DFT results

With r2SCAN+rVV10, we obtain for the cubic titanium nitride (100)/CsCl-type thallium chloride (110) interface a minimum atom–atom distance between film and substrate of 2.68 angstrom and a dipole-induced potential shift at the interface of -0.313 eV. With r2SCAN+rVV10, we obtain for the fcc gold(100)/monoclinic zirconia(11-1) interface, coincidence cell 2 a minimum atom–atom distance between film and substrate of 2.19 angstrom and a dipole-induced potential shift at the interface of 0.499 eV. With r2SCAN+rVV10, we obtain for the cubic Mo3Ga(100)/rock-salt cadmium oxide (100) interface a minimum atom–atom distance between film and substrate of 1.97 angstrom and a dipole-induced potential shift at the interface of 0.10 eV. With r2SCAN+rVV10, we obtain for Cmcm Zr3AlN(010) on F-43m ZnS(110) a minimum atom–atom distance between film and substrate of 2.60 angstrom and a dipole-induced potential shift at the interface of -0.48 eV.